Calculations on Hf₄Sc₁₂N₁₅ in Im3̄m with r2SCAN yield an intermediate principal plasma energy normalized to the largest of 1, a solar absorptivity of a planar surface of 49 %, a visible light transmittance of a film 200 nm thick of 2 %, a localised surface plasmon Q factor (−ε1/ε2) for 555 nm light of 0.00, an optical reflectance for 555 nm light of 14 % and a variation of reflectance R with polarisation at 555 nm of 0 points.
With r2SCAN, we obtain for Ni₅ErH₆ in P3m1 an intermediate principal plasma energy normalized to the largest of 0.65, a solar absorptivity of a planar surface of 46 %, a visible light transmittance of a film 10 nm thick of 50 %, a localised surface plasmon Q factor (−ε1/ε2) for 633 nm light of 0.42, an optical reflectance for 633 nm light of 51 % and a variation of reflectance R with polarisation at 633 nm of 5 points.
Calculations on InNi₂Ca₅ in I4/mcm with r2SCAN yield an intermediate principal plasma energy normalized to the largest of 1, a solar absorptivity of a planar surface of 39 %, a visible light transmittance of a film 10 nm thick of 35 %, a localised surface plasmon Q factor (−ε1/ε2) for 633 nm light of 0.53, an optical reflectance for 633 nm light of 60 % and a variation of reflectance R with polarisation at 633 nm of 2 points.
Calculations on MnCoP in Pnma with r2SCAN yield an intermediate principal plasma energy normalized to the largest of 0.97, a solar absorptivity of a planar surface of 46 %, a visible light transmittance of a film 10 nm thick of 21 %, a localised surface plasmon Q factor (−ε1/ε2) for 633 nm light of 0.00, an optical reflectance for 633 nm light of 51 % and a variation of reflectance R with polarisation at 633 nm of 15 points.
With r2SCAN, we obtain for Heusler GaMnCo₂ in Fm3̄m an intermediate principal plasma energy normalized to the largest of 1, a solar absorptivity of a planar surface of 47 %, a visible light transmittance of a film 10 nm thick of 20 %, a localised surface plasmon Q factor (−ε1/ε2) for 633 nm light of 0.00, an optical reflectance for 633 nm light of 45 % and a variation of reflectance R with polarisation at 633 nm of 0 points.
With r2SCAN, we obtain for Al₆CuPt₂ in P3̄m1 an intermediate principal plasma energy normalized to the largest of 1, a solar absorptivity of a planar surface of 24 %, a visible light transmittance of a film 10 nm thick of 51 %, a localised surface plasmon Q factor (−ε1/ε2) for 532 nm light of 1.23, an optical reflectance for 532 nm light of 65 % and a variation of reflectance R with polarisation at 532 nm of 17 points.